Computed values

Ra2AgBr6 [P21/c] / r2SCAN+rVV10 / first-neighbor distance r(Ag–Br) 2.61 angstrom / first-neighbor distance r(Ra–Br) 3.34 angstrom
InAl4N2P3 [R3m] / PBEsol+D3(BJ) (remark: doubtful: it includes the strain energy of another functional's geometry) / E_f -0.49 eV per atom
Sc3CSb [Cmmm], 121Sb Mössbauer spectrum / r²SCAN / isomeric shift of Sb referred to InSb 1.57 mm/s / nuclear quadrupole coupling constant of antimony -0.95 mm/s / zz component of the Sb electric-field-gradient tensor in its principal axis system 2.16 ×10²¹ V/m² / asymmetry parameter of the electric field gradient at Sb 0.59
NaSrP [P4/nmm] / r²SCAN / average volume per atom 32.8 Å^3/atom
Ca2ZnF6 [P21/c] / r²SCAN / DOS effective mass m_d* of the conduction band 0.59 m_0 / effective density of states in the conduction band at 300 K 1.1e+19 cm⁻³ / spacing of the two lowest CBs 2.00 eV / hole DOS mass m_dh 37 m_0 / effective density of states in the valence band at 300 K 5.6e+21 cm⁻³ / splitting of the top two valence bands 0.00 eV
Mg2P2O6·10H2O [Cm] / r2SCAN+rVV10 / elastic shear modulus 14 GPa / Young's modulus E 38 GPa
In3Sn3RuSi2AsO8 [R3] / r2SCANh / E_f -1.61 eV per atom
Na2TiCrS4 [P2/m] / GGA-PBEsol (remark: doubtful) / density of electronic states g(E) within roughly 0.2 eV on either side of the Fermi level 0.369 states/eV per atom / degree of spin polarisation around E_F -67.51 % / maximum site-projected spin moment 2.535 μB
LaPd2Ga2 [P4/nmm] / r²SCAN / rms displacement of La along c at 298 K 0.108 angstrom / La RMS displacement ⊥ c at 298 K 0.116 angstrom / rms displacement of Pd along c at 298 K 0.121 angstrom / Pd RMS displacement ⊥ c at 298 K 0.127 angstrom / rms displacement of Ga along c at 298 K 0.119 angstrom / Ga RMS displacement ⊥ c at 298 K 0.125 angstrom
Ta2Mo3 [R-3m] / HSE (remark: without LO-TO splitting) / maximum zone-center phonon frequency (no LO-TO splitting) 256 cm⁻¹
CaZn3O4 [Cm], interstitial hydrogen atom, under the most favorable growth conditions for the defect / r2SCAN with HSE06 band edges / formation energy with the Fermi level at midgap -0.10 eV
Mg2Rh3Bi [P-3m1] / r²SCAN / elastic shear modulus 61 GPa / Young's modulus E 160 GPa
Ga3O3(PO4) [R3m] / r²SCAN (remark: signs depend on the cell's orientation) / Pockels coefficient r13 0.69 pm/V / Pockels coefficient r51 0.59 pm/V / Pockels coefficient r22 0.46 pm/V / Pockels coefficient r33 0.30 pm/V
LaAuAs [P3m1] / r²SCAN / density of electronic states g(E) within roughly 0.2 eV on either side of the Fermi level 0.521 states/eV per atom / Fermi velocity averaged over the Fermi surface 4.297 10⁵ m/s / direction-averaged Drude plasma frequency 3.463 eV / basal-plane Drude plasma energy ħω_p 3.337 eV / ħω_p,c 3.704 eV / mean ρ_0 × λ over crystal directions 20.26 10⁻¹⁶ Ω m²
Zr15MoO6N18(40-41) slab [R3] / r²SCAN (remark: perhaps lowered by a distortion) / surface energy per unit area 1.35 J m-2
cubic BaSnO3, tin vacancy / r2SCAN with HSE06 band edges / luminescence band width at 300 K for capture of a hole by the defect with charge 0 0.49 eV